Simulation summary

formula & space group & case & theory & result \\
\hline
hexagonal ErZnAl & P6$_{3}$/mmc, No. 194 & - & r²SCAN & quadrupole coupling size (Al) 8.38 MHz; highest NQR line (Al) 2.51 MHz \\
trigonal Ba$_{3}$OS$_{2}$ & P$\bar{3}$m1, No. 164 & - & r2SCAN+rVV10 & bulk modulus 53 GPa \\
C6H6N2O8U & Pc & - & r2SCAN+rVV10 & shear modulus 13.8 GPa; Young's modulus 35.0 GPa; Poisson ratio 0.27; density 3.31 g/cm³; hydrostatic bulk modulus 21.9 GPa; universal anisotropy index 2.0 \\
Ba2IrZn2 & C2/m & - & r²SCAN & reflectance (450 nm) 49 %; reflectance (550 nm) 50 %; reflectance (633 nm) 47 %; reflectance (650 nm) 47 % \\
tetragonal Cd$_{2}$SnSiP$_{4}$ & I$\bar{4}$, No. 82 & $\mathrm{In_{Cd}}$, Wyck. 2a, frac. coords. 0 0 0, most defect-favoring growth limit & r2SCAN with HSE06 band edges & formation energy with Fermi level in mid gap 0.12 eV \\
tetragonal ScPd$_{5}$Si & P4/mmm, No. 123 & $\mathrm{In_{Si}}$, 1 out of 4 & PBEsol & substitution energy 2.33 eV \\
VCrCo2Si2 & Pmn21 & (120) surface & r²SCAN & work function 4.82 eV \\
tetragonal IrAlO$_{4}$ & I4$_{1}$md, No. 109 & ε_[110] = -1%, uniaxial & optB88-vdW & density of states within about 0.4 eV of the Fermi level 0.321 states/eV per atom \\